Calculated properties

When Sn2SeS (Pmc21) is calculated with rev-vdW-DF2, the volume of the unit cell is 208.8 Å³ and the number of atoms in the cell is 8. We ran mBEEF on HfSn<sub>3</sub>Zr<sub>4</sub>C<sub>2</sub> (Fmmm) and found that its volume of the unit cell (Z = 4) is 779.5 Å³. We ran PET-OMAD-S (machine-learned potential) on Sn<sub>3</sub>SeTe<sub>2</sub> (Immm) and found that its volume of the unit cell is 353.2 Å³ and its number of atoms in the cell is 12. When In<sub>2</sub>GaB<sub>7</sub>N<sub>10</sub> (P1) is calculated with GGA-PBEsol (remark: doubtful: it relaxed to a cell whose proportions differ from the given one's by over 8%), the volume of the unit cell is 156.2 Å³ and the number of atoms in the cell is 20. We ran PBE0 on Lu<sub>2</sub>Mg<sub>3</sub>O<sub>6</sub> (C2/m) and found that its volume of the unit cell is 261.1 Å³ and its number of atoms in the cell is 22. We ran PBE+D3(BJ) on CuAu-ordered GaInSb<sub>2</sub> (P-4m2) and found that its volume of the unit cell is 126.5 Å³ and its number of formula units Z is 1. We ran GGA-PBEsol on ZrCu5 (F-43m) and found that its volume of the unit cell (24 atoms) is 313.0 Å³. We ran r²SCAN on Al<sub>7</sub>N<sub>3</sub>Sb<sub>2</sub>As<sub>2</sub> (P1) and found that its volume of the unit cell (Z = 1) is 244.7 Å³ and its volume per atom is 17.48 Å³. We ran GGA-PBEsol on CdMgS2 (P3m1) and found that its volume of the unit cell is 94.17 Å³ and its number of formula units Z is 1. We ran WC on Sn<sub>5</sub>C (P3m1) and found that its volume of the unit cell (Z = 1) is 168.0 Å³. When YScSn (P4/nmm) is calculated with DFT-LDA, the volume of the unit cell (Z = 2) is 148.0 Å³. We ran PET-OMAD-S (machine-learned potential) on Ga<sub>4</sub>PAs<sub>2</sub>Sb (R3m) and found that its volume of the unit cell (hexagonal axes) is 561.3 Å³ and its number of atoms in the cell is 24. When NaBeBi (P6<sub>3</sub>/mmc) is calculated with HSE, the volume of the unit cell is 148.2 Å³ and the number of atoms in the cell is 6. We ran r2SCAN+rVV10 on Sb<sub>2</sub>TeI (R-3m) and found that its volume of the unit cell (hexagonal axes) is 844.6 Å³ and its number of atoms in the cell is 24. When BaTaRuAs<sub>2</sub> (I-4m2) is calculated with mBEEF, the volume of the unit cell is 221.5 Å³, the number of formula units Z is 2 and the volume per atom is 22.15 Å³. When TiHf<sub>2</sub>B<sub>6</sub> (P6/mmm) is calculated with r²SCAN, the volume of the unit cell (9 atoms) is 85.17 Å³. When SrAuBi (F-43m) is calculated with r²SCAN, the volume of the unit cell (Z = 4) is 364.0 Å³ and the volume per atom is 30.34 Å³. We ran r²SCAN on Ta4Ru (I4/m) and found that its volume of the unit cell is 170.1 Å³, its number of formula units Z is 2 and its volume per atom is 17.01 Å³. We ran PET-OMat-S (machine-learned potential) on Fe<sub>4</sub>Sb<sub>3</sub>AsS<sub>4</sub> (P1) and found that its volume of the unit cell is 193.3 Å³, its number of formula units Z is 1 and its volume per atom is 16.11 Å³. When BaCd2P2 (P-3m1) is calculated with PET-OMAD-S (machine-learned potential), the volume of the unit cell is 123.8 Å³ and the number of formula units Z is 1. We ran r²SCAN on Sr3Ag2Zn (P2/m) and found that its volume of the unit cell (6 atoms) is 177.0 Å³ and its volume per atom is 29.50 Å³. We ran PBE+D3(BJ) on Bi<sub>2</sub>S<sub>3</sub> (R-3m) and found that its volume of the unit cell (hexagonal axes, Z = 3) is 381.8 Å³ and its volume per atom is 25.46 Å³. We ran GGA-PBE on InAlPSb (R3m) and found that its volume of the unit cell (hexagonal axes) is 335.6 Å³ and its number of atoms in the cell is 12. When WZr<sub>4</sub>C<sub>5</sub> (R-3m) is calculated with GGA-PBEsol, the volume of the unit cell (hexagonal axes) is 364.4 Å³ and the number of formula units Z is 3.